DFT results

## ordered AlP0.2As0.4Sb0.4 (I-4m2, no. 119), lattice fixed to that of Ga5PAs2Sb2
DFT-HSE06 results
mean electron effective mass: 0.23 electron masses